Simulation summary

Calculations on LaPd (Cmcm, No. 63) with vdW-DF2 yield a unit cell volume (8 atoms) of 226.6 Å³.
With r²SCAN, we obtain for ordered Cd₀.₅Mg₀.₃₇₅Zn₀.₁₂₅S₀.₂₅Te₀.₇₅ (Cm, No. 8) a cell volume V of 991.8 Å³ and a number of atoms in the cell of 32.
With PBE+U, we obtain for CrFeO₄Sr (Cmc2₁, No. 36) a unit-cell volume (56 atoms) of 829.9 Å³.
With PET-OMat-S (machine-learned potential), we obtain for KLiNaNiO₂ (I4̄m2, No. 119) a volume of the unit cell of 184.7 Å³ and a number of formula units Z of 2.
With optB88-vdW, we obtain for SeTeZr (P6₃mc, No. 186) a unit-cell volume of 176.9 Å³ and a number of atoms in the cell of 6.
With PET-OMat-S (machine-learned potential), we obtain for Co₄Fe₄Ni₄Pd₃Pt (C2/m, No. 12) a volume of the conventional unit cell (32 atoms) of 397.1 Å³.
With GGA-PBEsol, we obtain for Al₂C₃Zr₂ (C2/m, No. 12) a conventional cell volume (14 atoms) of 178.9 Å³ and a volume per atom of 12.78 Å³.
With GGA-PBEsol, we obtain for CoMn (P3̄m1, No. 164) a unit cell volume of 40.26 Å³ and a number of formula units Z of 2.
With MACE-MPA-0 (machine-learned potential), we obtain for CdHg₃Se₈Zn₄ (R3m, No. 160) a conventional cell volume (hexagonal axes) of 1300 Å³, a number of formula units Z of 3 and a volume per atom of 27.08 Å³.
With HSE, we obtain for Y2SnTe4 (Cm) a unit cell volume of 491.1 Å³, a number of atoms in the cell of 14 and a volume per atom of 35.08 Å³.
With GGA-PBE, we obtain for La₂Sn (P6₃/mmc, No. 194) a volume of the unit cell (Z = 2) of 193.6 Å³.
With r²SCAN, we obtain for Hf₄N₃ (R3̄m, No. 166) a volume of the unit cell (hexagonal axes, Z = 3) of 275.6 Å³.
Calculations on PdPt₃ (Cmmm, No. 65) with r²SCAN yield a cell volume of 121.3 Å³, a number of formula units Z of 2 and a volume per atom of 15.16 Å³.
With r²SCAN, we obtain for Mo₃NbW₂ (Cmmm, No. 65) a unit cell volume of 192.8 Å³ and a number of atoms in the cell of 12.
Calculations on KSe₃ (C2, No. 5) with r²SCAN yield a conventional cell volume (16 atoms) of 551.3 Å³.
With r²SCAN, we obtain for Nb₆VZn (I4/mmm, No. 139) a unit cell volume (16 atoms) of 272.8 Å³.